titanium (Ti) in P6/mmm
functional: PET-MAD-S 1.6 (machine-learned potential)
cell volume V: 51.37 Å³
number of atoms in the cell: 3

NaLiN$_2$O$_6$ in R-3
functional: PET-OMAD-S (machine-learned potential)
volume of the conventional unit cell (hexagonal axes): 326.0 Å³
number of formula units Z: 3

MgBe$_7$O$_8$ in P3m1
functional: r2SCAN
volume of the unit cell (16 atoms): 116.8 Å³

RbNaIrO$_4$ in P2/c
functional: r2SCAN
cell volume V: 227.6 Å³
number of atoms in the cell: 14

Zr3VSe8 in R-3m
functional: r2SCAN+rVV10
conventional cell volume (hexagonal axes): 906.5 Å³
number of formula units Z: 3

Ti$_3$Ir$_2$NiGa$_2$Al in Amm2
functional: HSE06
cell volume V: 261.0 Å³
number of atoms in the cell: 18
volume per atom: 14.50 Å³

Ga$_5$N$_4$Sb in R3m
functional: GFN1-xTB (tight binding)
volume of the unit cell (hexagonal axes, Z = 3): 446.2 Å³
volume per atom: 14.87 Å³

Li2GeS3 in Cc
functional: r2SCAN
cell volume V (24 atoms): 487.7 Å³

CoPt4CuAl2 in P4/mmm
functional: r2SCAN
volume of the unit cell (Z = 1): 110.2 Å³

ScGa2AlN4 in Pm
functional: PET-OMAD-S+D3(BJ) (machine-learned potential)
volume of the conventional unit cell: 92.57 Å³
number of atoms in the cell: 8

BaZnIn$_3$ in I4mm
functional: r2SCAN+rVV10
cell volume V (10 atoms): 268.7 Å³

K4Ba3Bi7O21 in R3
functional: r2SCAN+rVV10
volume of the unit cell (hexagonal axes, Z = 3): 1608 Å³

CsKHgTe in P4$_2$22
functional: HSE06
cell volume V: 668.9 Å³
number of formula units Z: 4
volume per atom: 41.81 Å³

rhombohedral elemental bismuth
functional: r2SCAN
unit cell volume (hexagonal axes, 6 atoms): 220.2 Å³
volume per atom: 36.70 Å³

Dy2O3 in Ia-3
functional: PBE
cell volume (Z = 16): 1214 Å³

Ba$_2$C$_6$As in P-3m1
functional: r2SCAN+rVV10
cell volume: 152.8 Å³
number of atoms in the cell: 9

Hf$_6$VMoSi$_4$ in C2/m
functional: MS0
cell volume: 409.6 Å³
number of formula units Z: 2

eta2-AlCu in C2/m
functional: EAM (force field)
volume of the conventional unit cell (20 atoms): 268.8 Å³

NbNi2Al5 in I4/mmm
functional: MACE-MPA-0 (machine-learned potential)
volume of the conventional unit cell: 221.5 Å³
number of formula units Z: 2
volume per atom: 13.84 Å³

Hf$_2$MoGe$_2$ in P4/mbm
functional: PET-OMat-S (machine-learned potential)
unit cell volume (Z = 2): 175.7 Å³

Hg$_2$ZnSe$_3$ in Cc
functional: r2SCAN+rVV10
unit cell volume (Z = 4): 637.2 Å³
volume per atom: 26.55 Å³

γ-tin difluoride
functional: LDA
unit cell volume: 192.8 Å³
number of atoms in the cell: 12

Na2Sm3Hg2Tl2 in I4/mmm
functional: r2SCAN
cell volume: 501.5 Å³
number of formula units Z: 2

Mn$_3$Cl$_5$ in P-3m1
functional: r2SCAN+U+rVV10
conventional cell volume: 361.8 Å³
number of atoms in the cell: 16